Calculations on LiYSe$_2$ (P$\bar{3}$m1, No. 164) with HSE yield a volume of 23.2 Å³ per atom.

With r2SCAN+U, we obtain for GaCrRuO$_6$ (P4$_2$nm, No. 102) a volume of 10.0 Å³ per atom.

With CHGNet 0.3.0 (machine-learned potential), we obtain for Sc$_4$ZrFe$_5$ (P4/mmm, No. 123) a volume of 15.4 Å³ per atom.

Calculations on CdGa4P4Se (R3m) (+1% uniaxial strain along [0001]) with r2SCAN+SOC yield a volume of 21.8 Å³ per atom.

With OFR2, we obtain for Au$_2$NiGa (P4/mmm, No. 123) a volume of 14.7 Å³ per atom.

Calculations on VNi4S4 (I-42m) with PET-OMat-S (machine-learned potential) yield a volume of 15.3 Å³ per atom.

Calculations on CdZnSe$_2$ (P$\bar{4}$m2, No. 115) (-2% biaxial strain in the (001) plane) with Stillinger-Weber (force field) yield a volume of 24.6 Å³ per atom.

Calculations on MnGe(BO$_3$)$_2$ (R$\bar{3}$, No. 148) with r2SCAN+U yield a volume of 9.2 Å³ per atom.

With vdW-DF-cx, we obtain for Cs$_2$LaBiSe$_4$ (P2/m, No. 10) a volume of 34.7 Å³ per atom.

With r²SCAN, we obtain for Hf6CuAs2 (P-62m) a volume of 18.9 Å³ per atom.

With HSE, we obtain for CaN$_6$ (Fddd, No. 70) a volume of 13.5 Å³ per atom.

With r2SCAN+U, we obtain for CaLaCrVO$_6$ (Pc, No. 7) a volume of 11.3 Å³ per atom.